Simulation summary

r²SCAN gives Hf3VGa2N2 (space group No. 156) a resistivity–mean free path product along the worst axis of 224 ×10⁻¹⁶ Ω m². r²SCAN predicts that SmAgUO5 (space group No. 166) has a volume per atom of 13 Å^3/atom. r²SCAN gives RbBa2TlI6 (space group No. 146) a lowest ω_opt(Γ) (< 0 if imaginary) of 22.99 cm⁻¹, a direction-averaged optical dielectric constant of 3.157, a static refractive index n(0) averaged over directions of 1.777 and a birefringence (n_e − n_o) of -0.019. r²SCAN predicts that NaTmS2 (space group No. 166) has a mean Bader atomic volume of sodium of 9.2 Å3, a mean Bader atomic volume of thulium of 14.2 Å3 and a mean Bader atomic volume of sulfur of 32.0 Å3.